DFT results

amorphous Sn44In36W20 oxide; r2SCAN+rVV10 (remark: a learned potential made the glass); Cahill-Pohl lower limit to the thermal conductivity at 300 K 0.84 W/m-K; high-temperature amorphous limit of thermal conductivity (Cahill–Pohl) 0.91 W/m-K; longitudinal sound velocity 4.50 km/s; transverse sound velocity 2.37 km/s
melt-quenched amorphous C85H5Si10 (2.803 g/cc); r2SCAN+rVV10 (remark: a learned potential made the glass); Cahill-Pohl lower limit to the thermal conductivity at 300 K 1.9 W/m-K; high-temperature amorphous limit of thermal conductivity (Cahill–Pohl) 4.0 W/m-K; longitudinal sound velocity 12.8 km/s; transverse sound velocity 7.71 km/s
melt-quenched amorphous SnO2–In2O3–ZrO2–ZnO (43.6 mol% SnO2, 21.2 mol% In2O3, 20.6 mol% ZrO2, 14.5 mol% ZnO); r2SCAN+rVV10 (remark: a learned potential made the glass); Cahill-Pohl lower limit to the thermal conductivity at 300 K 0.94 W/m-K; high-temperature amorphous limit of thermal conductivity (Cahill–Pohl) 1.1 W/m-K; longitudinal sound velocity 5.14 km/s; transverse sound velocity 2.60 km/s
melt-quenched amorphous Al2O3–HfO2–SiO2 (25.8 mol% Al2O3, 42.8 mol% HfO2, 31.4 mol% SiO2); r2SCAN+rVV10 (remark: a learned potential made the glass); Cahill-Pohl lower limit to the thermal conductivity at 300 K 1.1 W/m-K; high-temperature amorphous limit of thermal conductivity (Cahill–Pohl) 1.2 W/m-K; longitudinal sound velocity 5.53 km/s; transverse sound velocity 3.05 km/s
melt-quenched amorphous Hf0.62La0.25Zr0.13O1.12N0.5; r2SCAN+rVV10 (remark: a learned potential made the glass); Cahill-Pohl lower limit to the thermal conductivity at 300 K 0.83 W/m-K; high-temperature amorphous limit of thermal conductivity (Cahill–Pohl) 0.92 W/m-K; longitudinal sound velocity 4.77 km/s; transverse sound velocity 2.42 km/s
melt-quenched amorphous Al2O3–ZrO2–SiO2 (53.8 mol% Al2O3, 36.9 mol% ZrO2, 9.2 mol% SiO2); r2SCAN+rVV10 (remark: a learned potential made the glass); Cahill-Pohl lower limit to the thermal conductivity at 300 K 1.3 W/m-K; high-temperature amorphous limit of thermal conductivity (Cahill–Pohl) 1.6 W/m-K; longitudinal sound velocity 6.91 km/s; transverse sound velocity 3.80 km/s
melt-quenched amorphous In2O3-SnO2-Ga2O3-ZnO (molar ratio 75.7:10.8:4.5:9); r2SCAN+rVV10 (remark: a learned potential made the glass); Cahill-Pohl lower limit to the thermal conductivity at 300 K 0.90 W/m-K; high-temperature amorphous limit of thermal conductivity (Cahill–Pohl) 1.0 W/m-K; longitudinal sound velocity 4.99 km/s; transverse sound velocity 2.50 km/s
melt-quenched amorphous B60N40 (2.518 g/cc); r2SCAN+rVV10 (remark: a learned potential made the glass); Cahill-Pohl lower limit to the thermal conductivity at 300 K 1.8 W/m-K; high-temperature amorphous limit of thermal conductivity (Cahill–Pohl) 3.6 W/m-K; longitudinal sound velocity 12.0 km/s; transverse sound velocity 6.97 km/s